Simulation summary

Q: What does r2SCAN meta-GGA give for Sm2SiO4Te (space group Pbcm) (at 600 K)?
A: The cubic-to-harmonic force ratio in percent at classical thermal displacements is 20, the 100 × τ_4ph⁻¹/τ_total⁻¹ for heat-carrying modes is 14 and the off-diagonal contribution to lattice thermal conductivity in percent is 23.

Q: What does HSE06 + SOC give for the Zn0.875Cd0.125Se0.3125Te0.6875/ZnCdSe (Zn fraction 0.4375) heterojunction, coherently strained to (110)-oriented InP?
A: The CBM of Zn0.4375Cd0.5625Se relative to Zn0.875Cd0.125Se0.3125Te0.6875 is -0.768 eV, the VBM of Zn0.875Cd0.125Se0.3125Te0.6875 relative to Zn0.4375Cd0.5625Se is 0.799 eV, the calculated Eg(Zn0.875Cd0.125Se0.3125Te0.6875) is 1.653 eV and the calculated Eg(Zn0.4375Cd0.5625Se) is 1.684 eV.

Q: What does r2SCAN meta-GGA give for La3Rh9B2As (space group P-3m1)?
A: The real part of the dielectric function at 633 nm is 3.9 and the ε2 at 633 nm is 22.

Task: estimate the DFT-LDA result for CaMgSi (space group P4/nmm).
Answer: minimum optical phonon frequency ω_min at the Γ point (imaginary modes negative) 141.8 1/cm